Crystal  Symmetry  System  Functional  Sommerfeld parameter γ [mJ/(mol K²)]
ordered Zr₀.₅Ti₀.₅B₂  Immm, no. 71  -  PBEsol+DMFT  0.852
Ni2W2Si3Ge  P4mm  +4.5% shear strain between [100] and [001]  PBEsol+DMFT  14.112
TaCoAl₅  P4/mmm, no. 123  with the lattice vectors of HfCoAl₅  PBEsol+DMFT  9.975
CaRh₂TlSi  I4mm, no. 107  under 5 GPa  PBEsol+DMFT  4.655
Y₂TiInN  P4/mmm, no. 123  with the lattice vectors of Y₂HfInN  PBEsol+DMFT  26.080
MoRuGe  P-6m2, no. 187  (11-20) face, film thickness 4.2 Å  PBEsol+DMFT  6.636
NiAs-type VS  P63/mmc  at 7.5 GPa  PBEsol+DMFT  5.416
Ti₂SnSe₆  P-31m, no. 162  under 1 GPa  PBEsol+DMFT  4.995
NiSi2P3  Imm2  +1% uniaxial strain along [100]  PBEsol+DMFT  4.200
TiVS₄  P-3m1, no. 164  -  PBEsol+DMFT  18.840
Co2Si3  P-3m1  -  PBEsol+DMFT  4.580
Y₂Co₂Cu  Immm, no. 71  -  PBEsol+DMFT  16.565